Simulation summary

ScTiPd4Al2 in P4/mmm by HSE (remark: without LO-TO splitting) => ω_max(Γ) 297 1/cm
SrTeSe2 in Pmn21 by r2SCAN+rVV10 and r2SCAN => main Raman peak position 167 1/cm, % of total integrated Raman intensity in the dominant peak 23, differential Raman cross section per unit volume of the strongest line 72000 ×10⁻⁹ per cm per sr, spectrally integrated Raman efficiency (all bands) 310000 ×10⁻⁹ per cm per sr, average electronic dielectric constant 9.81
InSbS in C2/m, S-site Cl (Cl_S) by HSE (remark: further charges may be stable) => (+/−) level relative to the valence band maximum 1.13 eV, (+/−) level's depth below the conduction band minimum 0.28 eV
Ba4Hf3S10 in I4/mmm, strained +1.2% in shear between [100] and [001] by N12 => calculated E_g^dir 1.076 eV